Fm-3m VN(100)/I41/amd Sn(110) interface by r2SCAN+rVV10 → W_sep 0.92 J/m2, shortest interatomic distance across the interface 2.84 Å, ΔΦ (VN relative to Sn) -0.76 eV
Ca4Ag (I-42d) by r2SCAN meta-GGA → shortest Ca–Ag distance 2.99 Å
CoIrPt4Al8 (C2/m), -2.4% biaxial strain in the (010) plane by HSE06 hybrid DFT → calculated energy gap 0.00 eV
Ir4SiP (P4/mmm, tetragonal) by PBEsol with spin–orbit coupling → plasma energy ħω_p along a 7.6 eV, plasma energy along the c axis 7.3 eV
Sr0.333Ca0.667Ta2O6 (Pnma), random alloy by HSE06 hybrid DFT → calculated energy gap 5.06 eV
intermetallic PdAuIn2 (P4/mmm, tetragonal) by WC+SOC → electronic density of states near the Fermi level (within about 0.2 eV) 0.281 states/eV per atom, mean carrier speed at the Fermi energy 9.821 10⁵ m/s
potassium sodium lead arsenide KNaPb2As2 (P3m1, trigonal) by r2SCAN with spin–orbit coupling → r²SCAN energy gap with spin-orbit interaction 0.29 eV
α-CaSiO3 (C2/c, monoclinic), vacant calcium site, 4a site, fractional coordinates 0, 0, 0, growth limit where the defect forms most readily by r2SCAN with HSE06 band edges (remark: further charges may be stable) → defect formation energy of the +2 charge state for EF at the valence band edge 5.72 eV, defect formation energy of the -1 charge state for EF at the valence band edge 5.95 eV, defect formation energy of the -2 charge state for EF at the valence band edge 8.19 eV
Ge4SeS3 (P-1), Fe on Ge's site, site 2i at 0.38 0.25 0.88 by r2SCAN+rVV10 with HSE06 band edges (remark: further charges may be stable) → number of unpaired electrons in the 0 charge state 4, number of unpaired electrons in the -1 charge state 3, number of unpaired electrons in the -2 charge state 4, number of unpaired electrons in the -3 charge state 3
Dy2OSeF2 (P63/m, hexagonal) by r2SCAN meta-GGA → B/G ratio 1.80, longitudinal wave velocity 4.69 km/s, transverse speed of sound 2.65 km/s, average acoustic velocity 2.95 km/s, Debye temperature θD 350 K, minimum lattice thermal conductivity κ_min 0.88 W/m-K
tetragonal SrHfO3, neutral vacant oxygen site, 4a site (0, 0, 0.25), O-rich conditions by r2SCAN meta-GGA → ΔM_tot 0.0 Bohr magnetons
LaMgPd2Ge2 (P-3m1) by r2SCAN meta-GGA → stiffness coefficient c11 184 GPa, stiffness coefficient c12 83.4 GPa, stiffness coefficient c13 59.5 GPa, stiffness coefficient c33 144 GPa, stiffness coefficient c44 41.9 GPa, stiffness coefficient c14 21.0 GPa